First-principles data

Formula, Space group, Functional, Remark, Result
ZnRuY₂C, No. 123, r²SCAN, -, elastic stiffness C11 225 GPa; elastic stiffness C12 28.4 GPa; elastic stiffness C13 46.6 GPa; elastic stiffness C33 401 GPa; elastic stiffness C44 48.5 GPa; elastic stiffness C66 36.8 GPa
MgTiWO6, P-31c, r²SCAN, has imaginary modes; without LO-TO splitting, highest-frequency Γ mode without LO–TO splitting 800 1/cm